Calculated properties

Calculations on monoclinic CoGeO3 with GGA-PBEsol yield a unit cell volume (40 atoms) of 431.9 Å³.
With PET-OMat-S (machine-learned potential), we obtain for SbGaAsN (space group I2_12_12_1) a unit cell volume of 324.6 Å³, a number of atoms in the cell of 16 and a volume per atom of 20.29 Å³.
Calculations on the Tb-Fe-Cd compound TbFe4Cd (space group P6_3/mmc) with GGA-PBE yield a unit cell volume of 370.3 Å³, a number of formula units Z of 4 and a volume per atom of 15.43 Å³.
With HSE12s, we obtain for La2Rh3Ni (space group R-3m) a unit cell volume (hexagonal axes, Z = 3) of 320.0 Å³.
Calculations on magnesium cadmium mercury sulfide (MgCdHg2S4) (space group Cm) with HISS yield a unit cell volume of 393.0 Å³ and a number of formula units Z of 2.
Calculations on lanthanum iodide (LaI2) (space group C2/m) with r2SCAN+rVV10 yield a unit cell volume of 493.9 Å³ and a number of atoms in the cell of 12.
With GGA-PBE, we obtain for Pb2CdSeTe2 (space group I4mm) a unit cell volume (Z = 2) of 377.7 Å³.
With r²SCAN, we obtain for strontium zinc silicide (Sr4ZnSi3) (space group Pmm2) a unit cell volume (Z = 1) of 230.4 Å³.
With r²SCAN, we obtain for copper oxide (CuO) (space group P4_2/mmc) a unit cell volume (Z = 2) of 42.92 Å³ and a volume per atom of 10.73 Å³.
With r²SCAN, we obtain for AgInTe2 (space group Fdd2) a unit cell volume of 1090 Å³ and a number of formula units Z of 8.
Calculations on Sc4Al2As5Se (space group P1) with HISS yield a unit cell volume (Z = 1) of 238.9 Å³.
With r2SCAN+rVV10, we obtain for thallium cerium yttrium selenide (Tl4CeY3Se8) (space group R-3m) a unit cell volume (hexagonal axes) of 1400 Å³ and a number of formula units Z of 3.
Calculations on Hf3Zr3CoAl2 (space group P-62m) with GGA-PBEsol yield a unit cell volume (9 atoms) of 172.5 Å³ and a volume per atom of 19.16 Å³.
With PET-OMat-S+D3(BJ) (machine-learned potential), we obtain for zinc mercury selenide (Zn3HgSe4) (space group Pm) a unit cell volume (8 atoms) of 194.0 Å³.
With PET-OMat-S+D3(BJ) (machine-learned potential), we obtain for CuAgSbO3 (space group Pc) a unit cell volume of 318.5 Å³, a number of formula units Z of 4 and a volume per atom of 13.27 Å³.
Calculations on thallium manganese fluoride (Tl2MnF5) (space group P4/mmm) with PET-OMat-S (machine-learned potential) yield a unit cell volume (Z = 1) of 160.6 Å³.
Calculations on TiO2(B) with Buckingham (force field) yield a unit cell volume (24 atoms) of 286.5 Å³.
With GGA-PBEsol, we obtain for cobalt nickel platinum germanide (Co2Ni3PtGe6) (space group Pm) a unit cell volume of 157.3 Å³, a number of atoms in the cell of 12 and a volume per atom of 13.10 Å³.
Calculations on Cu2MgSnS4 (space group Pmn21) with r²SCAN yield a unit cell volume (16 atoms) of 330.1 Å³.
With PET-OMAD-S (machine-learned potential), we obtain for cubic SrSnO3 (space group Pm-3m) a unit cell volume of 66.86 Å³, a number of atoms in the cell of 5 and a volume per atom of 13.37 Å³.
Calculations on Cu2Ga2Te3S (space group C2) with HSE06 yield a unit cell volume of 403.7 Å³ and a number of formula units Z of 2.
With CHGNet 0.3.0 (machine-learned potential), we obtain for CdMgSSe (space group P3m1) a unit cell volume of 212.9 Å³ and a number of formula units Z of 2.
Calculations on cadmium selenide (CdSe) (space group R3m) with PET-MAD-S 1.6 (machine-learned potential) yield a unit cell volume (hexagonal axes, 18 atoms) of 519.4 Å³.
With r²SCAN, we obtain for LaNbO (space group P-1) a unit cell volume of 1375 Å³ and a number of atoms in the cell of 78.
Calculations on the Li-Gd-In compound Li2GdIn (space group Fm-3m) with SCAN yield a unit cell volume (Z = 4) of 320.6 Å³.
Calculations on ScGa3N4 (space group Pmn21) with r²SCAN yield a unit cell volume of 917.6 Å³ and a number of atoms in the cell of 80.
Calculations on Al2SnAs2Se (space group R3m) with r²SCAN yield a unit cell volume (hexagonal axes) of 443.5 Å³, a number of atoms in the cell of 18 and a volume per atom of 24.64 Å³.
With rMS-RPBEl, we obtain for A15 Ta3Au (space group Pm-3n) a unit cell volume (Z = 2) of 140.0 Å³.
Calculations on lanthanum nickel titanium oxide (La2NiTiO6) (space group P4/mmm) with GGA-PBEsol yield a unit cell volume of 115.1 Å³ and a number of formula units Z of 1.
With HSE06, we obtain for scandium niobium oxide (ScNb3O6) (space group R32) a unit cell volume (hexagonal axes) of 356.1 Å³, a number of formula units Z of 3 and a volume per atom of 11.87 Å³.
With PET-OMat-S (machine-learned potential), we obtain for GaAl3SbAs3 (space group Amm2) a unit cell volume of 404.5 Å³ and a number of formula units Z of 2.
Calculations on nickel aluminum oxide (Ni2Al6O11) (space group P1) with r2SCAN+U yield a unit cell volume of 704.5 Å³ and a number of atoms in the cell of 76.